| compound | symmetry | case | method | remark | result |
|---|---|---|---|---|---|
| Zr5Ti4Ir4 | I4/m, No. 87 | - | r²SCAN | - | bulk resistivity times mean free path along the axis where the product is largest 27.1 ×10⁻¹⁶ Ω m² |
| KLiTeI6 | P312, No. 149 | - | r²SCAN | - | r²SCAN bandgap excluding SOC 2.06 eV |
| CsAcHgS3 | P21/m | - | r2SCAN+rVV10 | - | energy above the ground-state hull 73 meV per atom; E_coh per atom 3.93 eV atom⁻¹; mass density 5.40 g cm⁻³; formation energy with SOC -1.503 eV atom⁻¹ |
| Zr3As4 | I-43d | - | HSE | without LO-TO splitting | highest phonon wavenumber at q = 0 (without LO–TO splitting) 231 1/cm |
| Zr48IrSi15 | P1, No. 1 | - | r²SCAN | - | elastic shear modulus 56 GPa; E-modulus 146 GPa |
| YMg3Ag2 | P6/mmm | - | r²SCAN | - | Mg–Ag nearest-neighbor distance 2.83 Å; Y–Ag nearest-neighbor distance 3.29 Å |
| KMnSn2Cl8 | P-1, No. 2 | - | r2SCAN+U+rVV10 | - | CBM effective mass 1.70 mₑ |
| arsenopyrite-type RhP2 | - | - | r²SCAN | without LO-TO splitting | highest phonon wavenumber at q = 0 (without LO–TO splitting) 489 1/cm |
| NaPrO2 | I41/amd | - | r²SCAN | - | B/G 2.12; P-wave velocity V_P 5.36 km/s; shear sound velocity 2.89 km/s; Debye velocity 3.22 km/s; characteristic Debye temperature Θ 381 K; minimum lattice contribution to the thermal conductivity 0.98 W/(m K) |
| anatase TiO2 | I41/amd | interstitial Ru, in the growth that favours it most | r2SCAN with HSE06 band edges | further charges may be stable | defect formation energy of the +3 charge state for E_F at the valence band edge -5.70 eV; defect formation energy of the +1 charge state for E_F at the valence band edge 0.22 eV; defect formation energy of the 0 charge state for E_F at the valence band edge 3.33 eV |
| Nb2Pt9Cu | P4/mmm, No. 123 | - | r²SCAN | - | elastic constant C11 352 GPa; elastic constant C12 205 GPa; elastic constant C13 212 GPa; elastic constant C33 342 GPa; elastic constant C44 128 GPa; elastic constant C66 116 GPa |
| BaCaPt | P4/nmm | (101) surface, 12.2 Å film | MACE-MPA-0 (machine-learned potential) | - | surface formation energy 0.52 J m-2 |
| Ba2SiTe4 | P21/m, No. 11 | - | r2SCAN+rVV10 and r2SCAN | - | strongest infrared line wavenumber 355 1/cm; maximum IR mode intensity 351 km/mol; ΣI_IR 1220 km/mol; largest ω_LO among the polar modes 370 1/cm |
| Y2S3 | Pnma, No. 62 | point defect F_S, Wyck. 4c, x/a = 0.27, y/b = 0.25, z/c = 0.19 | HSE | - | trap level E_t − E_v (+/0) 1.43 eV; trap depth E_c − E_t (+/0) 0.02 eV |
| Cs3CrF7 | Pbam, No. 55 | - | r2SCAN+U | - | V_zz(Cr) 11.0 ×10²¹ V/m²; EFG asymmetry parameter η at the Cr site 0.10; Cr quadrupolar coupling constant C_Q (absolute value) 40.1 MHz; max. NQR freq. (Cr) 20.1 MHz |
| LaZrF7 | P21, No. 4 | - | r²SCAN | - | V_zz(La) -6.92 ×10²¹ V/m²; EFG asymmetry parameter η at the La site 0.94; La quadrupolar coupling constant C_Q (absolute value) 34.5 MHz; max. NQR freq. (La) 6.68 MHz; V_zz(Zr) 1.46 ×10²¹ V/m²; EFG asymmetry parameter η at the Zr site 0.78 |
| V2Cu3Zn | P4/mmm | - | HSE | - | calculated band gap 0.00 eV |
| C3H11N11O3 | P-1 | - | r2SCAN+rVV10 shifted to the HSE06 gap | - | refractive index at 589 nm for light polarized at 10° to a 1.56; RI at 589 nm (25° from the c axis) 1.80; refractive index at 589 nm for light polarized at 43° to b 1.83 |
| Mg13Al14 | Im-3m, No. 229 | - | r²SCAN | - | N(E_F) 0.35 per eV per atom |
| Zr3O3N2 | Cm, No. 8 | point defect C_N, crystallographic site 2a located at 0.09, 0, 0.18 | r2SCAN with HSE06 band edges | further charges may be stable | full width at half maximum of the emission band at room temperature for electron capture at charge 0 0.52 eV |
| D019 Mn3Sn | - | single nickel impurity atom | r²SCAN | it replaces Mn; with a chemical potential of 0.0 eV for the replaced atom | ΔH_sol (elemental solute reference) -0.28 eV |
| TaNb3S8 | C2/m | - | r2SCAN+D3(BJ) | - | lowest ω_opt(Γ) (< 0 if imaginary) 94.75 1/cm |
| CrRh5 | Cmmm | - | r²SCAN | - | elastic shear modulus 152 GPa; E-modulus 376 GPa |
| SiGe (Ge fraction 0.875)/In0.3125Al0.3125Ga0.375P0.875Sb0.125 heterojunction, coherently strained to (110)-oriented Ge | - | - | HSE06 + spin-orbit coupling | - | valence band offset (Si0.125Ge0.875 relative to In0.3125Al0.3125Ga0.375P0.875Sb0.125) 0.769 eV; calculated E_g(Si0.125Ge0.875) 0.767 eV; calculated E_g(In0.3125Al0.3125Ga0.375P0.875Sb0.125) 1.79 eV |